Simulation summary

Compound; Space group; Method; Result
LiSbF6; R-3; PBE; "cell volume (hexagonal axes, 24 atoms) 353.0 Å³; volume per atom 14.71 Å³"
Cr8LiO13; R-3; PBE+U; "cell volume (hexagonal axes) 733.9 Å³; number of formula units Z 3"
Pb2MgS3; Immm; r2SCAN+rVV10; cell volume (Z = 2) 281.3 Å³
MgZn3O4; P-4m2; BLYP; "cell volume 101.6 Å³; number of formula units Z 1"
Au2Sc; I4/mmm; r2SCAN+rVV10; "cell volume 108.3 Å³; number of atoms in the cell 6; volume per atom 18.05 Å³"
Al2Mo5; C2/m; PBEsol; "cell volume 212.5 Å³; number of atoms in the cell 14"
RhY2Si; Amm2; r²SCAN; "cell volume 175.4 Å³; number of atoms in the cell 8"
Pt3AuAl8; Pm-3m; r²SCAN; "cell volume 208.8 Å³; number of formula units Z 1; volume per atom 17.40 Å³"
RuB2; Pmmn; MACE-MPA-0 (machine-learned potential); "cell volume 53.33 Å³; number of atoms in the cell 6"
BeMgS2; I-42d; r²SCAN; "cell volume (Z = 4) 290.4 Å³; volume per atom 18.15 Å³"
rock salt lead(II) telluride; -; r²SCAN; "cell volume 277.5 Å³; number of atoms in the cell 8; volume per atom 34.68 Å³"
Er2O2Se (erbium oxyselenide); P-3m1; r²SCAN; cell volume (5 atoms) 83.30 Å³